Computed values

[r2SCAN+rVV10] F-43m BP(100) on Fm-3m NaF(100): shortest interatomic distance across the interface = 3.06 Å
[r2SCAN+rVV10] rhombohedral KLaO2(10-14) covered by bcc Cs(110): shortest interatomic distance across the interface = 3.07 Å, interfacial dipole = 0.830 eV
[r2SCAN+rVV10] tetragonal InGaAs2(100) [zincblende (110)] covered by tetragonal TaO2(110): shortest interatomic distance across the interface = 1.91 Å, interfacial dipole = -0.42 eV
[r2SCAN+rVV10] P-62m Pd2Si(10-10) on Pn-3m SiC2N4(100): shortest interatomic distance across the interface = 1.76 Å, interfacial dipole = -1.62 eV
[r2SCAN+rVV10] orthorhombic HfGeTe4(010) covered by C11b TaNi2(110): shortest interatomic distance across the interface = 2.48 Å, interfacial dipole = 0.53 eV
[r2SCAN+rVV10] I41md TaAs(001) on Aea2 Si2CN4(100): shortest interatomic distance across the interface = 2.07 Å
[r2SCAN+rVV10] tetragonal BaTiO3(100) covered by monoclinic CuAl(001): shortest interatomic distance across the interface = 1.85 Å, interfacial dipole = -0.308 eV
[r2SCAN+rVV10] rhombohedral GeTe(11-20) covered by trigonal Sc2C(0001): shortest interatomic distance across the interface = 2.69 Å, interfacial dipole = 0.13 eV